First-principles data

Sc2TiB4N [R-3m]
functional: PBEsol
bulk modulus: 223 GPa

ordered Zr0.2Ti0.8Se2 [No. 164], on the lattice of ZrTi4S10
functional: LDA
density of states within about 0.4 eV of the Fermi level: 0.354 states/eV per atom

KNbTe2 [P63/mmc], (0001) surface
functional: r2SCAN+rVV10
remark: may be polar
surface energy: 0.85 J/m2

Ca3CdO4 [No. 65]
functional: r2SCAN+D3(BJ)-ATM
static permittivity: 14.3